Q: What does r²SCAN give for Cu2Ir13O30 (Pm)?
A: The unit cell volume is 494.1 Å³ and the number of formula units Z is 1.

Q: What does PBEsol give for Ti2Cr2N3 (I4/mmm)?
A: The unit-cell volume (14 atoms) is 132.1 Å³ and the volume per atom is 9.438 Å³.

Task: estimate the r2SCAN+U result for Mn2SeO6 (P312).
Answer: unit cell volume (Z = 1) 94.41 Å³ and volume per atom 10.49 Å³

Q: What does r²SCAN give for ScRh2Al3 (P4/mmm)?
A: The unit cell volume (Z = 1) is 90.66 Å³ and the volume per atom is 15.11 Å³.